crystal; symmetry; functional; volume of the unit cell (Z = 2) [Å³]; volume per atom [Å³]
CH7In3O; P-1; r²SCAN+D3(BJ); 377.3; 15.72